First-principles data

When CsNdCdTe3 [Cmcm] is calculated with r2SCAN+rVV10, the avg. on-site spring constant k of Cs is 24 N/m, the avg. on-site spring constant k of Nd is 86 N/m, the avg. on-site spring constant k of Cd is 77 N/m and the avg. on-site spring constant k of Te is 78 N/m.
We ran r2SCAN on BiO2Rb [C2/c] and found that its avg. on-site spring constant k of Rb is 41 N/m, its avg. on-site spring constant k of Bi is 273 N/m and its avg. on-site spring constant k of O is 134 N/m.
We ran r2SCAN on herderite (BeCaFO4P) and found that its avg. on-site spring constant k of Ca is 118 N/m, its avg. on-site spring constant k of Be is 284 N/m, its avg. on-site spring constant k of P is 1046 N/m, its avg. on-site spring constant k of O is 373 N/m and its avg. on-site spring constant k of F is 131 N/m.
We ran r2SCAN+rVV10 on MnRuSe2 [P-4m2] and found that its avg. on-site spring constant k of Mn is 156 N/m, its avg. on-site spring constant k of Ru is 205 N/m and its avg. on-site spring constant k of Se is 139 N/m.
When CaCoO6Sr3 [R-3c] is calculated with r2SCAN+U, the avg. on-site spring constant k of Sr is 126 N/m, the avg. on-site spring constant k of Ca is 192 N/m, the avg. on-site spring constant k of Co is 428 N/m and the avg. on-site spring constant k of O is 147 N/m.
We ran r2SCAN+U on BaNiO2 [Cmcm] and found that its avg. on-site spring constant k of Ba is 90 N/m, its avg. on-site spring constant k of Ni is 363 N/m and its avg. on-site spring constant k of O is 178 N/m.
When Ag2CrF5 [Immm] is calculated with r2SCAN+U, the avg. on-site spring constant k of Ag is 60 N/m, the avg. on-site spring constant k of Cr is 439 N/m and the avg. on-site spring constant k of F is 116 N/m.
We ran r2SCAN+rVV10 on TlBi2Cl7 [P-1] and found that its avg. on-site spring constant k of Tl is 19 N/m, its avg. on-site spring constant k of Bi is 124 N/m and its avg. on-site spring constant k of Cl is 57 N/m.